* Cu2SiSeS2 in No. 44, hole carriers: r2SCAN + SOC (remark: The undoped crystal's own electrons and holes change the coefficient by 10 μV/K or more up to 10¹⁹ per cm³ at 600 K and up to 10²⁰ at 900 K, and the second set's often at heavier doping and lower temperature too. Those values, of which some even have their sign reversed, hang on the gap, and on giving electrons and holes the same relaxation time. r2SCAN usually makes a gap too narrow. HSE06 gives these bands a gap of 1.26 eV) thermopower at room temperature for a doping level of 1e+18 cm⁻³ 578 μV K⁻¹, thermopower at room temperature for a doping level of 1e+19 cm⁻³ 380 μV K⁻¹, thermopower at room temperature for a doping level of 1e+20 cm⁻³ 183 μV K⁻¹, thermopower at room temperature for a doping level of 1e+21 cm⁻³ 33 μV K⁻¹
* HfCuSiAs in P4/nmm, holes: r2SCAN + SOC (remark: The undoped crystal's own electrons and holes change the coefficient by 10 μV/K or more up to 10²¹ per cm³ at 300 K, up to 10²¹ at 600 K and up to 10²¹ at 900 K, and the second set's often at heavier doping and lower temperature too. Those values, of which some even have their sign reversed, hang on the overlap, and on giving electrons and holes the same relaxation time. r2SCAN can close a real gap) thermopower at room temperature for a doping level of 1e+18 cm⁻³ -6 μV K⁻¹, thermopower at room temperature for a doping level of 1e+19 cm⁻³ -6 μV K⁻¹, thermopower at room temperature for a doping level of 1e+20 cm⁻³ -6 μV K⁻¹, thermopower at room temperature for a doping level of 1e+21 cm⁻³ -16 μV K⁻¹
* BaPd2P2 in No. 123, hole carriers: r2SCAN + SOC (remark: The undoped crystal's own electrons and holes change the coefficient by 10 μV/K or more up to 10²¹ per cm³ at 300 K, up to 10²¹ at 600 K and up to 10²¹ at 900 K, and the second set's often at heavier doping and lower temperature too. Those values, of which some even have their sign reversed, hang on the overlap, and on giving electrons and holes the same relaxation time. r2SCAN can close a real gap) thermopower at room temperature for a doping level of 1e+18 cm⁻³ -1 μV K⁻¹, thermopower at room temperature for a doping level of 1e+19 cm⁻³ -1 μV K⁻¹, thermopower at room temperature for a doping level of 1e+20 cm⁻³ -1 μV K⁻¹, thermopower at room temperature for a doping level of 1e+21 cm⁻³ -5 μV K⁻¹
* rhombohedral GST124, electrons in the conduction band: HSE06 + SOC thermopower at room temperature for a doping level of 1e+18 cm⁻³ -280 μV K⁻¹, thermopower at room temperature for a doping level of 1e+19 cm⁻³ -154 μV K⁻¹, thermopower at room temperature for a doping level of 1e+21 cm⁻³ -67 μV K⁻¹
* SrAg2F8 in I422, electrons: HSE06 + SOC thermopower at room temperature for a doping level of 1e+18 cm⁻³ -719 μV K⁻¹, thermopower at room temperature for a doping level of 1e+19 cm⁻³ -520 μV K⁻¹, thermopower at room temperature for a doping level of 1e+20 cm⁻³ -323 μV K⁻¹, thermopower at room temperature for a doping level of 1e+21 cm⁻³ -134 μV K⁻¹
* SrSnS2 in P21/c, holes: r2SCAN + SOC thermopower at room temperature for a doping level of 1e+18 cm⁻³ 406 μV K⁻¹, thermopower at room temperature for a doping level of 1e+19 cm⁻³ 217 μV K⁻¹, thermopower at room temperature for a doping level of 1e+20 cm⁻³ 75 μV K⁻¹, thermopower at room temperature for a doping level of 1e+21 cm⁻³ 39 μV K⁻¹
* Sr3O(CO4) in No. 140, hole carriers: HSE06 + SOC thermopower at room temperature for a doping level of 1e+18 cm⁻³ 562 μV K⁻¹, thermopower at room temperature for a doping level of 1e+19 cm⁻³ 365 μV K⁻¹, thermopower at room temperature for a doping level of 1e+20 cm⁻³ 189 μV K⁻¹, thermopower at room temperature for a doping level of 1e+21 cm⁻³ 87 μV K⁻¹
* Sb2S3 in C2/m, holes: HSE06 + SOC thermopower at room temperature for a doping level of 1e+18 cm⁻³ 626 μV K⁻¹, thermopower at room temperature for a doping level of 1e+19 cm⁻³ 429 μV K⁻¹, thermopower at room temperature for a doping level of 1e+20 cm⁻³ 238 μV K⁻¹, thermopower at room temperature for a doping level of 1e+21 cm⁻³ 65 μV K⁻¹